First-principles data

Calculations on Co2VTe3 in P21/m with r2SCAN+rVV10 yield a states at the Fermi level of 0.29 per eV per atom.